DFT results

Na2Cr2PaS6 in #12 / r²SCAN / E above hull: 27 meV per atom / cohesive energy: 4.44 eV per atom / N(EF): 0.39 per eV per atom / bare electronic specific heat coefficient γ: 10.0 mJ/(mol K²) / calculated density: 4.05 g/cm^3 / heat of formation with spin-orbit effects included: -1.429 eV per atom
α-boron (B) in #166, under an applied pressure of 5 GPa / PET-OMAD-S (machine-learned potential) / entropy S at T = 298.15 K: 5.065 J/(mol K) [observed: B (phase not stated) at ambient pressure: standard entropy 1.4 cal/(mol K)]
non-crystalline ITO (In:Sn = 84:16) / r2SCAN+rVV10 (remark: a learned potential made the glass) / S_vib(300 K): 2.65 k_B per atom / zero-point energy per atom: 61.2 meV per atom
Sc3TiTa3N8 in #166 / r²SCAN / E above hull: 62 meV per atom / cohesive energy: 6.99 eV per atom / N(EF): 0.24 per eV per atom / bare electronic specific heat coefficient γ: 8.4 mJ/(mol K²) / calculated density: 8.30 g/cm^3 / heat of formation with spin-orbit effects included: -1.721 eV per atom
ReFeB2 in #38 / PBEsol+DMFT / electronic specific-heat coefficient γ: 27.112 mJ/(mol K²)
nickel disilicide (NiSi2) in #225 / r2SCAN, harmonic / upper edge divided by lower edge of the lowest-frequency gap in the r2SCAN phonon spectrum (set to 1 without a gap): 1 / phonon zero-point energy computed with the r2SCAN functional: 52.7 meV per atom / r2SCAN phonon entropy Sph(298 K): 62.7 J/(mol K) [observed: standard entropy 65.3 J/(mol K) (298 K)]
ZrTiSn, (001)-oriented slab, about 8 Å thick, orientation given in the ordered crystal's axes, with silicon in place of the outermost tin / PBEsol+DMFT / electronic specific-heat coefficient γ: 13.908 mJ/(mol K²)
SbNO in #24 / PET-OMAD-S (machine-learned potential) / minimum optical phonon frequency ω_min at the Γ point (imaginary modes negative): 149.0 cm⁻¹ / directionally averaged linear coefficient of thermal expansion (CTE) at room temperature: 8.799 10⁻⁶/K / Grüneisen parameter at room temperature: 0.350 / heat capacity Cp at room temperature: 56.67 J/(mol K) / entropy S at T = 298.15 K: 70.71 J/(mol K)